Calculated properties

hybrid DFT (HSE06) run on cubic Y2O3 [Ia-3], Si on Y's site next to interstitial H (remark: Si_Y–H_i(-2) has rearranged away from the named sites) finished: net spin moment (charge -2) = 0 μB
hybrid DFT (HSE06) run on zircon-type hafnium orthosilicate, F_{O}–Si_{Hf} (remark: the host may rearrange around Si_Hf(+2)) finished: binding energy (positive if they attract) (Fermi level at the valence band's top) = 0.39 eV